DFT results

At the PBE+D3(BJ) level, MoReS3Te (space group P3m1) shows a unit cell volume (6 atoms) of 114.4 Å³.
At the PET-OMAD-S (machine-learned potential) level, rock-salt NaF shows a unit cell volume of 100.4 Å³ and a number of formula units Z of 4.
According to DFT (r2SCAN), Th3NH5 (space group C2/c) has a unit cell volume of 512.6 Å³ and a number of atoms in the cell of 36.
According to r²SCAN+U, BaTi8O16 (space group C2/c) has a unit cell volume (100 atoms) of 1226 Å³ and a volume per atom of 12.26 Å³.
At the r²SCAN+rVV10 level, RbHCl2 (space group Pnnm) shows a unit cell volume (8 atoms) of 247.4 Å³.
At the DFT (r2SCAN) level, Be4P6N12S (space group Cm) shows a unit cell volume of 470.1 Å³ and a number of formula units Z of 2.
According to r²SCAN+U, GdMgFe2O6 (space group P1) has a unit cell volume of 212.6 Å³ and a number of atoms in the cell of 20.
At the DFT (r2SCAN) level, YIrGe2 (space group Immm) shows a unit cell volume of 606.1 Å³ and a number of formula units Z of 8.
According to DFT-PBEsol, MnFe2Ni9 (space group Cmmm) has a unit cell volume (24 atoms) of 256.4 Å³ and a volume per atom of 10.69 Å³.
According to B1WC, Ba2AlTaO6 (space group Fm-3m) has a unit cell volume (Z = 4) of 494.5 Å³.
According to HSE06+D3(BJ), NbSn2Se2S4 (space group C2/m) has a unit cell volume of 394.6 Å³ and a number of atoms in the cell of 18.
According to DFT (r2SCAN), YAlSn (space group Cmcm) has a unit cell volume of 283.4 Å³ and a number of atoms in the cell of 12.
According to DFT-PBEsol, Hg2Mg4S2Te3Se (space group Cm) has a unit cell volume of 693.5 Å³, a number of atoms in the cell of 24 and a volume per atom of 28.90 Å³.
According to rVV10, Li2ReBr6 (space group P-31m) (remark: not the ground state) has a unit cell volume (Z = 1) of 232.2 Å³.
According to DFT-PBEsol, HfZr3Ru4Sb4 (space group P-43m) has a unit cell volume of 245.8 Å³ and a number of formula units Z of 1.
At the DFT (r2SCAN) level, LiNbTeSe (space group P63mc) shows a unit cell volume of 164.6 Å³, a number of atoms in the cell of 8 and a volume per atom of 20.58 Å³.
At the DFT (LDA) level, BaCu2O2 (space group I41/amd) shows a unit cell volume of 308.6 Å³, a number of formula units Z of 4 and a volume per atom of 15.43 Å³.
According to DFT (r2SCAN), ZrGaSi2 (space group Cmcm) has a unit cell volume (Z = 8) of 560.3 Å³ and a volume per atom of 17.51 Å³.
According to rev-vdW-DF2, CaTiO3 (space group Amm2) has a unit cell volume of 117.4 Å³, a number of formula units Z of 2 and a volume per atom of 11.74 Å³.
According to MACE-MPA-0 (machine-learned potential), Ni2AuSn (space group Fm-3m) has a unit cell volume of 236.4 Å³ and a number of formula units Z of 4.
At the DFT-PBEsol level, In4GaP5 (space group I-4) shows a unit cell volume of 484.5 Å³ and a number of atoms in the cell of 20.
According to DFT (r2SCAN), Ta2Mo3Ni (space group R-3m) has a unit cell volume (hexagonal axes) of 284.5 Å³, a number of formula units Z of 3 and a volume per atom of 15.81 Å³.
According to DFT-PBEsol, In2CoSn (space group P63/mmc) has a unit cell volume (8 atoms) of 159.4 Å³ and a volume per atom of 19.93 Å³.
At the r²SCAN+rVV10 level, Cs4NaCe3Te8 (space group R-3m) shows a unit cell volume (hexagonal axes, 48 atoms) of 1962 Å³.